Computed values

PuPO4 (space group P21/c) / r²SCAN / Pu magnetic moment 4.50 μB
Ag2CdSiSeS3 (space group Cm), (110) surface / r²SCAN / surface formation energy 0.44 J/m2
BaAu2InGe (space group P4/nmm) / r²SCAN / principal EFG component Vzz at the Ba site 3.62 ×10²¹ V/m² / EFG asymmetry (Ba) 0.00 / unsigned quadrupole coupling constant (QCC) of Ba 20.6 MHz / highest Ba NQR frequency 10.3 MHz / principal EFG component Vzz at the In site -2.59 ×10²¹ V/m² / EFG asymmetry (In) 0.00
PdSb2 (space group Pnnm), +2.4% uniaxial strain along [010] / HSE06 / theoretical E_gap 0.00 eV; vs experiment: unstrained PdSb2 (Pa-3): band gap 0 eV (a metal, no gap)
BaCaScTaO6 (space group F-43m) / LDA / conduction-band effective mass 0.53 m0
NbCoGa2 (space group P4/mmm) / r²SCAN / volume per atom 14.0 Å³/atom
YBi(BO3)2 (space group R-3), electrons / r²SCAN+SOC / thermopower S with 1e+18 carriers/cm³ at 600 K -750 μV K⁻¹ / thermopower S with 1e+19 carriers/cm³ at 600 K -551 μV K⁻¹ / thermopower S with 1e+20 carriers/cm³ at 600 K -354 μV K⁻¹ / thermopower S with 1e+21 carriers/cm³ at 600 K -164 μV K⁻¹
rocksalt RbF / the RPA on two polymorphs / RPA correction to the energy relative to the starting structure 0.0 meV/atom / energy above the starting polymorph (RPA) 0.0 meV/atom
BiRuO5 (space group P1) / r²SCAN+rVV10 (remark: has imaginary modes; may be too low, without LO-TO splitting) / max. phonon frequency 826 1/cm
2H-ScCuO2 (space group P63/mmc), -0.75% uniaxial strain along [0001] / PBEsol / conduction-band effective mass 0.97 m0
Ta3WMo8 (space group Immm) / r²SCAN / N(EF) including spin-orbit coupling 0.44 per eV per atom
BaMg2AuSi (space group I4mm) / r²SCAN / volume per atom 24.5 Å³/atom
Ba3Au4In4 (space group Immm) / r²SCAN / imaginary part of the dielectric constant due to interband transitions at 3 eV 11 / imaginary part of the dielectric constant due to interband transitions at 5 eV 5.1
stannite Cu2ZnSiS4 (space group I-42m), hole carriers / r²SCAN+SOC / maximum power factor divided by relaxation time at 300 K 16 ×10¹⁰ W/(m K² s) / maximum power factor divided by relaxation time at 600 K 46 ×10¹⁰ W/(m K² s) / maximum power factor divided by relaxation time at 900 K 65 ×10¹⁰ W/(m K² s)
BaPdAuGaSn (space group P4/nmm) / r²SCAN / width of the hyperbolic region 0.00 eV / mean ε2 over 800–2500 nm (interband only, no Drude term) 33
37.6Al2O3·22.4P2O5·40SiO2 glass / r²SCAN+rVV10 (remark: a learned potential made the glass) / ρ 2.431 g/cc / tensile modulus 77.321 GPa / mean coordination of the cations 4.101 / average bond length 1.665 angstrom / E_form -2.905 eV per atom
HfTiGe4 (space group C2/m), (110) slab, 11.8 Å film / HSE06 / density of states within about 0.2 eV of the Fermi energy 0.451 states/eV per atom
In4N2PSb (space group P3m1), -2% biaxial strain in the (0001) plane / CHGNet 0.3.0 (machine-learned potential) (remark: doubtful: it relaxed to a cell whose proportions differ from the given one's by over 8%) / lowest Γ-point phonon frequency excluding acoustic modes (imaginary reported as negative) 15.85 1/cm
ScCo3B2 (space group P6/mmm) / r²SCAN / largest on-site spin moment (sphere-integrated) 0.55 μB
BaGe4O9 (space group P321), neutral Ba vacancy, Ba-rich / r²SCAN / formation enthalpy 12.19 eV
Pt2Ag2Au3 (space group C2/m) / r²SCAN / density of states at the Fermi level 0.37 per eV per atom
Ti3Ir (space group Cmcm) / PBEsol / bulk modulus B0 177 GPa
Y6GeTe5 (space group C2/m) / r²SCAN+rVV10 / unscreened Drude ħω_p 3.59 eV / minimum Drude plasma frequency over polarization directions 3.41 eV / energy of the lowest-lying plasmon 15.87 eV / percentage of solar radiation absorbed by an opaque slab 58 % / luminous transmittance T_lum for a 10 nm thin film 59 % / width of the hyperbolic region 0.00 eV
cubic quadruple perovskite CaMn7O12 / HSE06 / theoretical energy gap for one spin direction 4.74 eV
AgP15 (space group P-1) / r²SCAN+rVV10 / average phonon frequency of the Ag atoms 74 1/cm / average phonon frequency of the P atoms 296 1/cm
ScCr4C4 (space group I4/m), at 2 GPa / LDA / theoretical E_gap 0.00 eV
C16H21BrO (space group P21) / r²SCAN+rVV10 shifted to the HSE06 gap / nb(589 nm) 1.59 / refractive index along the c axis at 589 nm 1.74 / refractive index at 589 nm normal to the bc plane 1.84
Ta28.57O71.43 glass, electrons trapped by the film itself, mean over sites / r²SCAN (remark: the same calculation in HSE06 failed its lab check; a learned potential made the glass) / (0/−) charge transition level above the VBM 3.73 eV / (−/2−) charge transition level above the VBM 3.86 eV / (0/2−) charge transition level above the VBM 3.80 eV
Sr2SeCl2 (space group R-3m) / r²SCAN+SOC / SOC-corrected r2SCAN band gap 3.80 eV
cubic SrVO3 / PBEsol+DMFT at 600 K / share of the density of states projected onto magnetic ions at the poorer gap edge in dynamical mean-field theory (0 if there is no gap or a wide band sets it) 0.00 %
WMoSe3S (space group P-6m2), at 600 K / r²SCAN+rVV10 / median group velocity of heat-carrying phonons along the direction of highest thermal conductivity 2.4 km/s / median relaxation time of heat-carrying phonons along the highest-κ direction 25 ps
MnSc2O4 (space group Fd-3m) / r²SCAN+U / ⟨V_Bader⟩(Mn) 12.6 Å³ / ⟨V_Bader⟩(Sc) 8.3 Å³ / ⟨V_Bader⟩(O) 14.3 Å³